| Formula | Space group | Functional | Result |
|---|---|---|---|
| KBiTi₂O₆ | P4mm, tetragonal | r²SCAN | volume of the unit cell 127.3 Å³; number of atoms in the cell 10; volume per atom 12.73 Å³ |
| C9H7ClN2 | P-1 | r²SCAN+rVV10 | cell volume (38 atoms) 378.9 Å³ |